Calculated properties

Calculations on lead tin magnesium sulfide (PbSnMgS3) (space group I4mm) with PBEsol yield a conventional cell volume (Z = 2) of 274.8 Å³.